| Compound | Symmetry | Theory | Remark | Result |
|---|---|---|---|---|
| monoclinic Ag2GeS3SeZn | Cm | PBEsol | - | unit cell volume (Z = 2) 345.6 Å³ |
| hexagonal AlMn3 | P6_3/mmc | r2SCAN+rVV10 | not the ground state; doubtful | unit cell volume (Z = 2) 112.7 Å³ |
| tetragonal PPdZr4 | P4/mcc | r2SCAN | - | unit cell volume (Z = 2) 232.4 Å³ |
| hexagonal BaO4Sn3 | P-62c | r2SCANh | - | unit cell volume 310.6 Å³; number of formula units Z 2 |
| tetragonal Ge2O8TaY | I-4m2 | SCAN | - | unit cell volume 286.3 Å³; number of formula units Z 2; volume per atom 11.93 Å³ |
| monoclinic Mo2NbW | P2/m | PET-OMat-S (machine-learned potential) | - | unit cell volume (4 atoms) 65.73 Å³ |
| tetragonal AlCuNbRh | P4mm | r2SCAN | - | unit cell volume 56.62 Å³; number of atoms in the cell 4; volume per atom 14.16 Å³ |
| rhombohedral Br6CaKNaSr | R3 | PBEsol | - | unit cell volume (hexagonal axes, 30 atoms) 1021 Å³; volume per atom 34.02 Å³ |
| monoclinic BiIn2SbSe4 | P2/m | PBEsol | - | unit cell volume (Z = 1) 213.4 Å³; volume per atom 26.68 Å³ |
| Ga2TaNbO8 | P2 | HSE06 | - | unit cell volume 126.9 Å³; number of formula units Z 1 |
| Ca2InSbO6 | C2/m | optPBE-vdW | - | unit cell volume 263.2 Å³; number of atoms in the cell 20 |
| Mn2Fe10CoNi | Amm2 | MEAM (force field) | - | unit cell volume (28 atoms) 330.1 Å³ |